DFT results

Q: What does PET-MAD-S 1.6+D3(BJ) (machine-learned potential) give for trigonal CsNa$_5$Bi$_2$ in No. 156?
A: The c$_{44}$ is 6.53 GPa, the Hill-averaged Poisson ratio is 0.209, the aggregate compressional wave velocity V$_P$ is 2.688 km/s, the aggregate shear-wave velocity V$_S$ is 1.630 km/s and the Θ$_D$ (elastic) is 162.9 K.

Q: What does PBEsol give for CuInSe2 in P3m1?
A: The enthalpy of formation is -0.3 eV atom⁻¹.
When CuInSe2 (I-42d) is measured, the formation enthalpy is -200 kJ/mol, or -0.52 eV/atom.

Q: What does PBEsol give for rhombohedral Np$_2$NSb in No. 166?
A: The electronic density of states near the Fermi level (within about 0.2 eV) is 2.515 states/eV per atom, the Fermi-surface average of v$_F$ is 1.158 10⁵ m/s, the degree of spin polarisation around E$_F$ is 75.00 %, the isotropic shear modulus μ (Hill approximation) is 18.62 GPa, the modulus of elasticity (Hill average) is 52.37 GPa and the c$_{11}$ is 102.2 GPa.

Q: What does r2SCAN give for tetragonal Rh$_8$In in No. 139?
A: The occupation n_4d per Rh atom is 8.2, the band center ε_4d − E$_F$ of occupied Rh states is -2.87 eV, the occupation n_5s per In atom is 1.1, the band center ε_5s − E$_F$ of occupied In states is -6.88 eV, the occupation n_5p per In atom is 2.2 and the band center ε_5p − E$_F$ of occupied In states is -3.81 eV.

Task: estimate the HSE06 result for a (010)-oriented surface of triclinic Rb$_2$Li$_2$GeO$_4$ in No. 2 (O-terminated, with Rb beneath, from the bulk band edges).
Answer: surface ionization potential (IP) 4.7 eV

Q: What does r2SCAN give for NbRhGe in F-43m?
A: The one-dimensional r.m.s. amplitude of vibration of niobium atoms at 298 K is 0.058 Å, the one-dimensional r.m.s. amplitude of vibration of rhodium atoms at 298 K is 0.059 Å and the one-dimensional r.m.s. amplitude of vibration of germanium atoms at 298 K is 0.066 Å.

Q: What does vdW-DF3-opt2 give for rhombohedral GePTe$_3$ in No. 148 (under biaxial strain of -1.5% in the (0001) plane)?
A: The lowest Γ-point phonon frequency excluding acoustic modes (imaginary reported as negative) is 55.88 cm⁻¹.

Task: estimate the r2SCAN result for Ca2MnN3 in P-1 (at 600 K).
Answer: phonon thermal conductivity (κ$_{ph}$) 2.4 W m⁻¹ K⁻¹, κ$_L$ (isotopically pure) 2.4 W m⁻¹ K⁻¹, lattice thermal conductivity at a grain size of 100 nm 2.1 W m⁻¹ K⁻¹, phonon thermal diffusivity D$_{ph}$ 0.82 mm²/s, C$_V$/V 2.86 MJ/(m³ K) and C$_v$-weighted anharmonic phonon linewidth as % of frequency 4.8

Task: estimate the LDA result for a neutral interstitial oxygen atom in monoclinic Ga$_7$P$_3$AsSb$_3$ in No. 8 (42-site supercell).
Answer: calculated energy separation between the highest filled and lowest empty states 0.000 eV

Q: What does r2SCAN give for tetragonal La$_2$Sc$_2$Ga$_2$O in No. 139?
A: The product of resistivity and electron mean free path along the least favourable axis is 62.3 ×10⁻¹⁶ Ω m².

Q: What does r2SCAN give for tetragonal SrTaIr$_2$Al in No. 119?
A: The Sr-site V$_{zz}$ is 4.49 ×10²¹ V/m², the asymmetry parameter η of the Sr EFG tensor is 0.00, the unsigned quadrupole coupling constant (QCC) of Sr is 33.1 MHz, the max. NQR freq. (Sr) is 5.51 MHz, the Ta-site V$_{zz}$ is 8.74 ×10²¹ V/m² and the asymmetry parameter η of the Ta EFG tensor is 0.00.

Q: What does r2SCAN give for cubic Ti$_6$Co$_7$Al$_{17}$ in No. 225?
A: The K$_0$ is 152 GPa.

Q: What does r2SCAN+rVV10 give for ZrGeTe3Se in Cmc21?
A: The K$_0$ is 27 GPa.

Task: estimate the r2SCAN+rVV10 result for FrLiCdTe2 in I-4m2.
Answer: E$_{hull}$ 0.0 meV atom⁻¹, crystal density 5.82 g/cm3 and formation enthalpy with spin-orbit coupling -1.040 eV atom⁻¹

Q: What does r2SCAN give for bütschliite K$_2$Ca(CO$_3$)$_2$?
A: The O c-axis RMS displacement at 298 K is 0.156 Å and the root-mean-square displacement of oxygen perpendicular to the c axis at 298 K is 0.110 Å.

Q: What does optB86b-vdW give for CuCN2 in R-3m?
A: The electronic density of states near the Fermi level (within about 0.2 eV) is 0.498 states/eV per atom and the Fermi-surface average of v$_F$ is 3.811 10⁵ m/s.